| Compound | Space group | Method | Result |
|---|---|---|---|
| AgAl7 | P4/mmm | r2SCAN+SOC | conventional cell volume (Z = 1) 129.3 Å³ |
| 57R-silicon carbide | - | EDIP (force field) | conventional cell volume (hexagonal axes, 114 atoms) 1183 Å³ |
| Hf2GaSb3 | P-4m2 | DFT-r2SCAN | conventional cell volume (6 atoms) 132.7 Å³ |
| BaAl2Te4 | I422 | DFT-r2SCAN | conventional cell volume (14 atoms) 505.0 Å³ |
| BaSn2 | Fd-3m | SevenNet-0 (machine-learned potential) | conventional cell volume 797.8 Å³; number of formula units Z 8 |
| LiRhPtSi | F-43m | DFT-r2SCAN | conventional cell volume (16 atoms) 196.3 Å³ |
| BiSbSe3 | R3m | MACE-MPA-0+D3(BJ) (machine-learned potential) | conventional cell volume (hexagonal axes) 409.3 Å³; number of formula units Z 3 |
| HfZrN2 | P4/mmm | DFT-PBE | conventional cell volume 47.67 Å³; number of formula units Z 1 |
| Hf2Si2PI | P4mm | DFT-PBE | conventional cell volume (6 atoms) 120.4 Å³; volume per atom 20.07 Å³ |
| indium(I) sulfide (In2S) | P-3m1 | DFT-r2SCAN | conventional cell volume 76.66 Å³; number of atoms in the cell 3 |
| rutile-type iridium oxide | - | DFT-PBEsol | conventional cell volume (Z = 2) 63.05 Å³ |
| D022 VPt3 | I4/mmm | MACE-MPA-0 (machine-learned potential) | conventional cell volume (8 atoms) 119.7 Å³ |